First-principles data

Task: estimate the r2SCAN result for MnCoSn2 (P6/mmm) (spins 120° order) (remark: doubtful: the cell may not be fully relaxed).
Answer: relative total energy (ferromagnetic start = 0) -77.77 meV per Mn atom